Simulation summary

r2SCAN run on Fe3Co2Pt4 (C2/m) finished: energy above hull (E_hull) = 40 meV atom⁻¹, cohesive energy per atom = 5.39 eV atom⁻¹, DOS at the Fermi level = 0.47 per eV per atom, Sommerfeld parameter γ from the bare DOS at E_F = 10.08 mJ/(mol K²), ρ_calc = 14.57 g/cm^3, ΔE_f with SOC = -0.244 eV atom⁻¹
r2SCAN+U+rVV10 run on Tl3Cu2MnBr9 (P-3m1) finished: energy above hull (E_hull) = 39 meV atom⁻¹, DOS at the Fermi level = 0.17 per eV per atom, Sommerfeld parameter γ from the bare DOS at E_F = 6.1 mJ/(mol K²), ρ_calc = 6.24 g/cm^3, ΔE_f with SOC = -0.731 eV atom⁻¹
PBEsol+DMFT run on Ta3MoN2 (P-3m1), P-3m1-ordered, unlike-pair fraction 12% finished: Sommerfeld parameter γ = 7.776 mJ/(mol K²)
r2SCAN+U run on Sr2NiOsO6 (R-3) finished: energy above hull (E_hull) = 0.0 meV atom⁻¹, DOS at the Fermi level = 0.44 per eV per atom, Sommerfeld parameter γ from the bare DOS at E_F = 10.4 mJ/(mol K²), ρ_calc = 7.10 g/cm^3, ΔE_f with SOC = -2.168 eV atom⁻¹